[r²SCAN] VCuZn₆ in Amm2, No. 38: mean Bader charge (V) = 0.83 e, mean Bader charge (Cu) = -0.10 e, mean Bader charge (Zn) = -0.12 e
[r²SCAN] Hg₉(AsO₄)₄ in R3c, No. 161: mean Bader charge (Hg) = 0.83 e, mean Bader charge (As) = 2.77 e, mean Bader charge (O) = -1.16 e
[r2SCAN+rVV10] Cs₃BaMg₂Br₉ in P3̄m1, No. 164: mean Bader charge (Cs) = 0.87 e, mean Bader charge (Ba) = 1.52 e, mean Bader charge (Mg) = 1.72 e, mean Bader charge (Br) = -0.84 e
[r2SCAN+U] Tl₂UCl₆ in P2₁/c, No. 14: mean Bader charge (Tl) = 0.79 e, mean Bader charge (U) = 2.42 e, mean Bader charge (Cl) = -0.67 e
[r²SCAN] Y5MgAl4 in P4/mmm: mean Bader charge (Y) = 1.30 e, mean Bader charge (Mg) = -0.50 e, mean Bader charge (Al) = -1.49 e
[r2SCAN+U] Cu₃(TeO₃)Cl₃ in P1̄, No. 2: mean Bader charge (Cu) = 1.01 e, mean Bader charge (O) = -1.18 e, mean Bader charge (Te) = 2.37 e, mean Bader charge (Cl) = -0.62 e
[r²SCAN] Sc₆MnP₂ in P6̄2m, No. 189: mean Bader charge (Sc) = 1.26 e, mean Bader charge (Mn) = -3.17 e, mean Bader charge (P) = -2.20 e
[r²SCAN] ErPS₄ in I4₁/acd, No. 142: mean Bader charge (Er) = 2.02 e, mean Bader charge (P) = 1.69 e, mean Bader charge (S) = -0.93 e
[r2SCAN+rVV10] LiInBr₂ in Pnma, No. 62: mean Bader charge (Li) = 0.90 e, mean Bader charge (In) = 0.72 e, mean Bader charge (Br) = -0.81 e
[r²SCAN] Sc₁₃Al₂ in P1̄, No. 2: mean Bader charge (Sc) = 0.49 e, mean Bader charge (Al) = -2.67 e
[r²SCAN] MgCu₄Zn in F4̄3m, No. 216: mean Bader charge (Mg) = 1.60 e, mean Bader charge (Cu) = -0.41 e, mean Bader charge (Zn) = 0.05 e
[r²SCAN] Cu₃Ga in Imm2, No. 44: mean Bader charge (Cu) = -0.07 e, mean Bader charge (Ga) = 0.20 e
[r²SCAN] SrAg₂In₂ in Pnma, No. 62: mean Bader charge (Sr) = 1.42 e, mean Bader charge (Ag) = -0.69 e, mean Bader charge (In) = -0.02 e
[r²SCAN] SrPt₅P₂ in Immm, No. 71: mean Bader charge (Sr) = 1.45 e, mean Bader charge (Pt) = -0.35 e, mean Bader charge (P) = 0.14 e
[r2SCAN+U] Ra2ScWO6 in R-3m: mean Bader charge (Ra) = 1.61 e, mean Bader charge (Sc) = 2.09 e, mean Bader charge (W) = 2.82 e, mean Bader charge (O) = -1.36 e
[r2SCAN+rVV10] Sr₂AuAs in Fm3̄m, No. 225: mean Bader charge (Sr) = 1.40 e, mean Bader charge (Au) = -1.12 e, mean Bader charge (As) = -1.68 e
[r2SCAN+rVV10] K₂SCl₆ in Fm3̄m, No. 225: mean Bader charge (K) = 0.88 e, mean Bader charge (S) = 0.91 e, mean Bader charge (Cl) = -0.45 e
[r²SCAN] FeNi2Cu in Pmmm: mean Bader charge (Fe) = 0.43 e, mean Bader charge (Ni) = -0.20 e, mean Bader charge (Cu) = -0.04 e
[r²SCAN] ScRuP in Pnma: mean Bader charge (Sc) = 1.57 e, mean Bader charge (Ru) = -0.60 e, mean Bader charge (P) = -0.97 e
[r²SCAN] CaY₂ZrAs₄ in P2/m, No. 10: mean Bader charge (Ca) = 1.39 e, mean Bader charge (Y) = 1.81 e, mean Bader charge (Zr) = 1.84 e, mean Bader charge (As) = -1.71 e
[r²SCAN] Sc₃AgC in Imma, No. 74: mean Bader charge (Sc) = 1.57 e, mean Bader charge (Ag) = -2.31 e, mean Bader charge (C) = -2.38 e
[r²SCAN] AgAl3 in Pmmn: mean Bader charge (Ag) = -0.72 e, mean Bader charge (Al) = 0.24 e
[r2SCAN+rVV10] C₁₂H₉GdN₂O₈ in Cc, No. 9: mean Bader charge (N) = -1.34 e, mean Bader charge (H) = 0.40 e, mean Bader charge (Gd) = 2.28 e, mean Bader charge (C) = 0.58 e, mean Bader charge (O) = -1.27 e
[r²SCAN] NiRh₁₄Al in P4/mmm, No. 123: mean Bader charge (Ni) = 0.26 e, mean Bader charge (Rh) = -0.17 e, mean Bader charge (Al) = 2.05 e
[r2SCAN+rVV10] C₆H₄Cl₂O₂ in P2₁/c, No. 14: mean Bader charge (C) = 0.24 e, mean Bader charge (H) = 0.36 e, mean Bader charge (O) = -1.20 e, mean Bader charge (Cl) = -0.24 e
[r2SCAN+rVV10] BiS in Pnma: mean Bader charge (Bi) = 0.93 e, mean Bader charge (S) = -0.93 e
[r²SCAN] Ag3GeF9 in C2/c: mean Bader charge (Ag) = 1.15 e, mean Bader charge (Ge) = 2.79 e, mean Bader charge (F) = -0.69 e
[r²SCAN] Rb5UO6 in C2/m: mean Bader charge (Rb) = 0.83 e, mean Bader charge (U) = 2.91 e, mean Bader charge (O) = -1.18 e
[r2SCAN+U] V₇Sb₃O₂₄ in P1, No. 1: mean Bader charge (V) = 2.31 e, mean Bader charge (Sb) = 3.21 e, mean Bader charge (O) = -1.07 e
[r²SCAN] AcRhRuO₆ in P312, No. 149: mean Bader charge (Rh) = 1.63 e, mean Bader charge (Ac) = 2.42 e, mean Bader charge (Ru) = 2.12 e, mean Bader charge (O) = -1.03 e
[r²SCAN] Rh₂CuAl in Fm3̄m, No. 225: mean Bader charge (Rh) = -1.11 e, mean Bader charge (Cu) = 0.20 e, mean Bader charge (Al) = 2.01 e
[r2SCAN+rVV10] C₈H₆N₂O₃S in P2₁2₁2₁, No. 19: mean Bader charge (C) = 0.12 e, mean Bader charge (H) = 0.13 e, mean Bader charge (O) = -0.77 e, mean Bader charge (N) = -0.47 e, mean Bader charge (S) = 1.45 e